Calculations on NaEuW2O6 (space group Imm2, no. 44) with r²SCAN yield a magnetic moment of 6.85 μB/formula unit.
Calculations on CsHTe (space group P4/nmm, no. 129) with r2SCAN+rVV10 yield a total spin moment per formula unit of 0.00 μB.
With r²SCAN, we obtain for PbRu2SnO6 (space group P4/mmm) (remark: doubtful; another spin order may be lower) a total spin moment of 3.96 μB/formula unit.
With r2SCAN+rVV10, we obtain for KSr4Ti2Ta6Ru16Sn8 (space group I4mm, no. 107) (remark: the magnetic order is undecided) a net magnetic moment of 0.02 μB/formula unit.
Calculations on Ta2Nb4PtAl (space group Pmmm, no. 47) with r²SCAN yield a net moment of 0.00 μB/formula unit.
Calculations on YMn6AlGe5 (space group P-6m2, no. 187) with r²SCAN yield a total magnetic moment of 0.00 μB/formula unit.
With BLYP, we obtain for TiTa2Se4 (space group C2/m, no. 12) a total spin moment of 1.28 μB per formula unit.
With r2SCAN0, we obtain for YbFe2O4 (space group R-3m) a net moment of 10.00 μB/formula unit.
Calculations on Zr5FeAu2 (space group R-3m, no. 166) with r²SCAN yield a total magnetic moment per formula unit of 1.7 μB.
With r2SCANh, we obtain for calcite-type FeBO3 (remark: in its own antiferromagnetic order) a total spin moment per formula unit of 0.00 μB.
Calculations on Cs2AuO2I (space group P21/m, no. 11) with r²SCAN yield a total magnetic moment of 0.00 μB/formula unit.
With r²SCAN, we obtain for VH2 (space group I4/mmm, no. 139) a net moment per formula unit of 0.00 μB.